Computed values

crystal  space group  method  volume of the conventional unit cell (Z = 1) [Å³]
Ba<sub>3</sub>MgAg<sub>2</sub>  P4/mmm, #123  r2SCAN+SOC  218.7